DFT results

NiPtCl6 [R-3]
functional: r²SCAN
ΔE_f: -0.70 eV atom⁻¹

MnTcO3 [Pnma]
functional: r²SCAN+U
ΔE_f: -1.87 eV atom⁻¹

VRhPtZn [P4mm]
functional: r²SCAN
ΔE_f: -0.57 eV atom⁻¹

perovskite YTiO3 [Pnma]
functional: r²SCAN
ΔE_f: -3.53 eV atom⁻¹

Ti6AlSn [P-6m2]
functional: r²SCAN
ΔE_f: -0.30 eV atom⁻¹

MgZnCdSnSe4 [I-4]
functional: HSE06
ΔE_f: -0.74 eV atom⁻¹

NiGaAs [F-43m]
functional: OFR2
ΔE_f: -0.29 eV atom⁻¹

Hf5Rh4Cu [P4/mmm]
functional: r²SCAN
ΔE_f: -0.73 eV atom⁻¹

BaAgI3 [C2/m]
functional: r²SCAN+rVV10
ΔE_f: -1.32 eV atom⁻¹

In2AsN [P21]
functional: r²SCAN+rVV10
ΔE_f: -0.17 eV atom⁻¹

W2FeB2 [P4/mbm]
functional: r²SCAN
ΔE_f: -0.38 eV atom⁻¹

Cu4SrCS [P-6m2]
functional: PET-MAD-S 1.6 (machine-learned potential)
ΔE_f: 0.40 eV atom⁻¹

Sc3Tc [P63/mmc]
functional: r²SCAN
ΔE_f: -0.04 eV atom⁻¹

Rb2MnGeS4 [I-42m]
functional: HSE06
ΔE_f: -1.04 eV atom⁻¹

Ta10CoIr [C2/m]
functional: PBEsol
remark: doubtful: it relaxed to a cell whose proportions differ from the given one's by over 8%
ΔE_f: -0.14 eV atom⁻¹

Ti2O2N [R-3m]
functional: r²SCAN
ΔE_f: -2.63 eV atom⁻¹